Simulation summary

- Sm2BiO2 in I4/mmm: r2SCAN meta-GGA permittivity at 633 nm (ε1) 1.2, permittivity at 633 nm (ε2) 0.41